monoclinic dysprosium sesquioxide in C2/m, #12
functional: DFT (r2SCAN)
conventional cell volume (Z = 6): 410.4 Å³

ZrCu in Pm-3m, #221
functional: EAM (force field)
unit cell volume (Z = 1): 32.47 Å³

Cu2GeSe2S in Cmc21, #36
functional: DFT (r2SCAN)
conventional cell volume: 489.6 Å³
number of atoms in the cell: 24

CrNb2Se4 in C2/m, #12
functional: DFT (r2SCAN)
cell volume: 278.7 Å³
number of atoms in the cell: 14